First-principles data

alpha-germanium monosulfide was studied in r²SCAN, where its cell volume V equals 176.9 Å³ and its number of formula units Z equals 4.

Within r²SCAN, NbCrCo₂ [P3m1, #156] is found to have a cell volume V (12 atoms) of 157.0 Å³ and a volume per atom of 13.08 Å³.

Within PBE, Dy₄NiCd [F4̄3m, #216] is found to have a cell volume V (96 atoms) of 2440 Å³.

Within SevenNet-0 (machine-learned potential), Zn₂AsBr [R3m, #160] is found to have a cell volume V (hexagonal axes, Z = 3) of 326.7 Å³.

KTaF₆ (potassium hexafluorotantalate) [P6₃/mmc, #194] was studied in r²SCAN, where its cell volume V equals 375.5 Å³, its number of formula units Z equals 2 and its volume per atom equals 23.47 Å³.

HgSnZn₂Te₄ [I4̄, #82] was studied in PBEsol, where its cell volume V (Z = 2) equals 531.1 Å³.

Within r²SCAN, ZrSnSb [P4/nmm, #129] is found to have a cell volume V of 144.3 Å³ and a number of formula units Z of 2.

Na₃B₄N₅ [P6̄, #174] was studied in r²SCAN, where its cell volume V equals 157.4 Å³ and its number of atoms in the cell equals 12.

Bi₄PdSe₆ [R3̄m, #166] was studied in rev-vdW-DF2, where its cell volume V (hexagonal axes, Z = 3) equals 889.0 Å³.

wulfenite (lead(II) molybdate) [I4₁/a, #88] was studied in r²SCAN, where its cell volume V (Z = 4) equals 359.0 Å³.

Within PBEsol, Hg₂SnF₆ [P1̄, #2] is found to have a cell volume V of 151.4 Å³ and a number of atoms in the cell of 9.

2H-tungsten diselenide [P6₃/mmc, #194] was studied in r²SCAN+rVV10, where its cell volume V equals 124.0 Å³, its number of atoms in the cell equals 6 and its volume per atom equals 20.67 Å³.

TiVRhPt [Pmmm, #47] was studied in GAM, where its cell volume V equals 58.76 Å³ and its number of atoms in the cell equals 4.

Within PBE, Co₃Pt₃Cu₂ [R3m, #160] is found to have a cell volume V (hexagonal axes, Z = 3) of 319.6 Å³.

Within PBEsol, Mn₂CoNiSb₂ [R3m, #160] is found to have a cell volume V (hexagonal axes) of 287.8 Å³ and a number of formula units Z of 3.

ZrPd6Bi [P4/mmm] was studied in HSE06, where its cell volume V equals 132.1 Å³ and its number of atoms in the cell equals 8.

Ti₂TaAl₃ [Cmmm, #65] was studied in PET-OMat-S (machine-learned potential), where its cell volume V (12 atoms) equals 196.2 Å³.

RuRh₂Pt [I4̄m2, #119] was studied in TM, where its cell volume V (Z = 2) equals 111.8 Å³ and its volume per atom equals 13.97 Å³.

Within r²SCANh, monoclinic lanthanum tantalate [P2₁/c, #14] is found to have a cell volume V (Z = 4) of 326.4 Å³.

Ag₃Cu₃Sn₂ [Pm, #6] was studied in PBEsol, where its cell volume V (16 atoms) equals 258.2 Å³.

Rb₂KIrBr₆ [Fm3̄m, #225] was studied in PBE0-1/3, where its cell volume V (Z = 4) equals 1392 Å³ and its volume per atom equals 34.79 Å³.

Within MACE-MPA-0 (machine-learned potential), hcp hafnium is found to have a cell volume V of 44.84 Å³ and a number of atoms in the cell of 2.

TaGe₂ (tantalum digermanide) [Pnma, #62] was studied in HSE06, where its cell volume V equals 201.1 Å³, its number of formula units Z equals 4 and its volume per atom equals 16.76 Å³.

Within MACE-MPA-0 (machine-learned potential), HfIn₂Pt₂ [C2/m, #12] is found to have a cell volume V of 205.4 Å³ and a number of atoms in the cell of 10.

Au₆Ag₅Ge [Immm, #71] was studied in PBEsol, where its cell volume V equals 404.9 Å³, its number of atoms in the cell equals 24 and its volume per atom equals 16.87 Å³.

Pb₄SSe₃ [Pmm2, #25] was studied in vdW-DF-cx (remark: doubtful), where its cell volume V equals 228.7 Å³ and its number of formula units Z equals 1.

Within SevenNet-0 (machine-learned potential), Ag2ZnCl4 [Aem2] is found to have a cell volume V of 788.9 Å³ and a number of atoms in the cell of 28.

Within rigid-ion Morse (force field), Mg₂Zn₃O₅ [R3m, #160] is found to have a cell volume V (hexagonal axes) of 355.0 Å³ and a number of formula units Z of 3.

Within PBEsol, TaTi₂N₃ [R32, #155] is found to have a cell volume V (hexagonal axes, Z = 3) of 178.1 Å³.

Cd₅Te₃Se₂ [R3m, #160] was studied in rev-vdW-DF2, where its cell volume V (hexagonal axes) equals 980.1 Å³ and its number of formula units Z equals 3.

NiAs-type PtPb was studied in PBEsol, where its cell volume V equals 87.22 Å³, its number of formula units Z equals 2 and its volume per atom equals 21.80 Å³.

Within HSE06, TiNbSiC [P6̄m2, #187] is found to have a cell volume V (8 atoms) of 104.9 Å³.